DFT results

Crystal	Symmetry	Functional	Remark	Result
Ag	-	GFN1-xTB (tight binding)	-	unit-cell volume 75.60 Å³; number of atoms in the cell 4; volume per atom 18.90 Å³
chalcopyrite AgInSe2	-	DFT-PBEsol	-	unit cell volume (16 atoms) 437.1 Å³
orthorhombic Y3GaO6	No. 36	PBE0	-	volume of the unit cell (40 atoms) 528.0 Å³
tetragonal CaY2Pt2Au	No. 107	DFT-PBEsol	-	cell volume 510.6 Å³; number of formula units Z 4
tetragonal CsRb2AsO4	No. 121	DFT-r2SCAN	-	cell volume V (16 atoms) 353.0 Å³
orthorhombic WAlO4	No. 65	r²SCAN+SOC	-	conventional cell volume (Z = 2) 118.7 Å³
hexagonal LaHgPb	No. 186	DFT-HSE06	-	unit cell volume (6 atoms) 173.8 Å³
hexagonal YPtAl	No. 187	DFT-r2SCAN	-	unit cell volume (3 atoms) 61.77 Å³
orthorhombic Tl2BiF5	No. 71	DFT-r2SCAN	-	volume of the conventional unit cell (16 atoms) 338.1 Å³
tetragonal WPt3Zn2	No. 123	PET-OMat-S (machine-learned potential)	-	unit cell volume (6 atoms) 89.95 Å³; volume per atom 14.99 Å³
tetragonal PrCr4Al8	No. 139	DFT-r2SCAN	-	conventional cell volume (26 atoms) 433.4 Å³
triclinic Au2IrWSe6	No. 1	r²SCAN+rVV10	-	unit cell volume (Z = 4) 942.4 Å³
rhombohedral AlC	No. 166	r²SCAN+rVV10	-	conventional cell volume (hexagonal axes, Z = 24) 550.1 Å³
VZrTi2N2	Amm2	PET-OMAD-S (machine-learned potential)	-	volume of the unit cell (Z = 2) 149.6 Å³
Zr2Ru2IrRh3	Fmmm	MACE-MPA-0 (machine-learned potential)	-	unit cell volume (Z = 4) 502.8 Å³
DyCuGe	P63mc	r²SCANh	-	unit cell volume 112.1 Å³; number of atoms in the cell 6; volume per atom 18.68 Å³
rhombohedral Ba4As2HBr	No. 166	DFT (LDA)	doubtful: it relaxed to a cell whose proportions differ from the given one's by over 8%	conventional cell volume (hexagonal axes) 756.2 Å³; number of formula units Z 3; volume per atom 31.51 Å³
orthorhombic VCoAs	No. 62	DFT-r2SCAN	-	unit cell volume 154.4 Å³; number of formula units Z 4
orthorhombic Sc2TaN3	No. 62	DFT-r2SCAN	-	unit cell volume 261.6 Å³; number of formula units Z 4; volume per atom 10.90 Å³
Ti2TaMo3	P4mm	DFT-r2SCAN	-	cell volume V 97.17 Å³; number of atoms in the cell 6
monoclinic K2SnBr6	-	r²SCAN+rVV10	-	conventional cell volume 577.6 Å³; number of atoms in the cell 18; volume per atom 32.09 Å³
orthorhombic Ti4Si3Ge	No. 65	DFT (LDA)	-	conventional cell volume 226.6 Å³; number of formula units Z 2
tetragonal BaSb4O6	No. 123	SevenNet-l3i5 (machine-learned potential)	-	unit cell volume (11 atoms) 181.0 Å³; volume per atom 16.45 Å³
monoclinic WMoN2	No. 9	MACE-MPA-0 (machine-learned potential)	doubtful	volume of the unit cell (32 atoms) 317.7 Å³
trigonal AlAgSeS	No. 156	DFT (LDA)	-	conventional cell volume (Z = 3) 227.0 Å³
FePt3	P4/mmm	PET-OMat-S (machine-learned potential)	not the ground state	unit-cell volume 57.28 Å³; number of formula units Z 1
tetragonal SiS2	No. 98	DFT-HSE06	-	conventional cell volume 1254 Å³; number of atoms in the cell 48; volume per atom 26.13 Å³
cubic Nb3Re	No. 225	DFT-r2SCAN	-	unit cell volume (16 atoms) 270.6 Å³
Sn2NbZrO6	P4/mmm	SevenNet-0 (machine-learned potential)	-	cell volume V (10 atoms) 143.5 Å³
YZn2Al	R-3m	DFT-r2SCAN	-	conventional cell volume (hexagonal axes, Z = 3) 232.4 Å³
Pb2SnTiO6	P4mm	MACE-MPA-0 (machine-learned potential)	-	volume of the unit cell (Z = 1) 138.2 Å³
cubic Ni3ZnB	No. 221	DFT-PBE	-	volume of the conventional unit cell (5 atoms) 55.47 Å³; volume per atom 11.09 Å³